Simulation summary

Within r2SCAN+rVV10, scandium zirconium telluride (Sc2ZrTe4) (C2/m, monoclinic) is found to have a sunlight absorbed by an opaque piece of 63 %, a daylight through a 10 nm film of 46 %, a width of hyperbolic range of 0.00 eV and a mean interband ε2 from 800 to 2500 nm of 16.